Computed values

orthorhombic Hg2KF5 in Immm, No. 71
functional: DFT (r2SCAN)
volume of the unit cell: 247.5 Å³
number of atoms in the cell: 16

rhombohedral ZnAg2Li2 in R-3m, No. 166
functional: r2SCAN+rVV10
volume of the unit cell (hexagonal axes): 227.1 Å³
number of atoms in the cell: 15
volume per atom: 15.14 Å³

trigonal Pt3SnS8 in P-3m1, No. 164
functional: rVV10
volume of the unit cell: 242.2 Å³
number of atoms in the cell: 12
volume per atom: 20.18 Å³

monoclinic GaAl3S6 in Cm, No. 8
functional: SevenNet-0 (machine-learned potential)
volume of the unit cell: 499.7 Å³
number of formula units Z: 2